According to DFT (r2SCAN), tetragonal AuRbF6 [P4_2/mcm] has a net magnetization of 0.00 Bohr magnetons per atom.
According to r²SCAN+rVV10, tetragonal Tc3Ta2Ti3 [P4mm] has a net magnetization of 0.00 Bohr magnetons per atom.
At the HSEsol level, LaBS3 [Pna21] shows a net magnetization of 0.00 Bohr magnetons per atom.
At the r²SCAN+rVV10 level, tetragonal BeSO4 [I-4] shows a net magnetization of 0.00 Bohr magnetons per atom.
According to r²SCAN+rVV10, CsPb2ClF4 [P4mm] has a net magnetization of 0.00 Bohr magnetons per atom.
At the r²SCAN+rVV10 level, orthorhombic UO4H2 [Cmce] shows a net magnetization of 0.00 Bohr magnetons per atom.
At the DFT (r2SCAN) level, tetragonal ThLuP2 [P4/mmm] shows a net magnetization of 0.00 Bohr magnetons per atom.
According to DFT (r2SCAN), rhombohedral PbF3 [R-3] has a net magnetization of 0.00 Bohr magnetons per atom.
According to r²SCAN+U, trigonal MoCdNaF6 [P-31c] (remark: the magnetic order is undecided) has a net magnetization of 0.00 Bohr magnetons per atom.
According to DFT (r2SCAN), Cu2NiMn3O8 [R-3m] has a net magnetization of 0.50 Bohr magnetons per atom. Experimentally, CuNi0.5Mn1.5O4 (alloy, spinel) has a saturation moment per atom of 0.45 μB (4.2 K).
At the DFT-PBEsol level, orthorhombic Pt2Ti [Cmmm] (remark: doubtful) shows a net magnetization of 0.12 Bohr magnetons per atom.
At the r²SCANh level, rhombohedral BiBa2SbO6 [R-3] shows a net magnetization of 0.00 Bohr magnetons per atom.
According to r²SCAN+rVV10, monoclinic Mn4CrO10H5 [Cm] (remark: the magnetic order is undecided) has a net magnetization of 0.15 Bohr magnetons per atom.
At the vdW-DF3-opt2 level, trigonal La2PI2 [P-3m1] shows a net magnetization of 0.00 Bohr magnetons per atom.
According to r²SCAN+rVV10, monoclinic VMnO3 [Cc] has a net magnetization of 0.00 Bohr magnetons per atom.
At the DFT (r2SCAN) level, cubic WFe2Si [Fm-3m] shows a net magnetization of 0.00 Bohr magnetons per atom.
At the r²SCAN+U level, cubic SnCaF6 [Fm-3m] shows a net magnetization of 0.00 Bohr magnetons per atom.
At the r²SCAN+rVV10 level, cubic BiInLi2 [Fm-3m] shows a net magnetization of 0.00 Bohr magnetons per atom.
According to DFT (r2SCAN), hexagonal TiLuB4 [P6/mmm] has a net magnetization of 0.00 Bohr magnetons per atom.
At the DFT (r2SCAN) level, tetragonal Mn3SiH [P4mm] shows a net magnetization of 0.00 Bohr magnetons per atom.
At the DFT (r2SCAN) level, triclinic FeMnO3 [P1] shows a net magnetization of 0.00 Bohr magnetons per atom.
At the r²SCAN+rVV10 level, AcSb2O4I [Amm2] shows a net magnetization of 0.00 Bohr magnetons per atom.
At the hybrid DFT (HSE06) level, tetragonal GaLi5Se4 [I-42m] shows a net magnetization of 0.00 Bohr magnetons per atom.
According to DFT (r2SCAN), orthorhombic Tc4LuP2 [Cmmm] has a net magnetization of 0.00 Bohr magnetons per atom.
At the DFT (r2SCAN) level, orthorhombic Be2ZnS3 [Pmn2_1] shows a net magnetization of 0.00 Bohr magnetons per atom.
According to DFT-PBEsol, tetragonal InPO4 [I4_1/amd] has a net magnetization of 0.00 Bohr magnetons per atom.
According to r²SCAN+U, monoclinic Fe2CuLi3O6 [C2/m] has a net magnetization of 0.00 Bohr magnetons per atom.
At the DFT-PBE level, orthorhombic Ir3La2Si2 [Amm2] shows a net magnetization of 0.00 Bohr magnetons per atom.
According to DFT (r2SCAN), orthorhombic SnPtSc [Pnma] has a net magnetization of 0.00 Bohr magnetons per atom.
At the DFT (r2SCAN) level, Fe11Si5 [Pm-3m] (remark: the magnetic order is undecided) shows a net magnetization of 0.99 Bohr magnetons per atom.
At the DFT (r2SCAN) level, monoclinic NiCs3S3 [C2/m] shows a net magnetization of 0.00 Bohr magnetons per atom.
According to DFT-PBEsol, orthorhombic CoLiF4 [Cmmm] has a net magnetization of 0.00 Bohr magnetons per atom.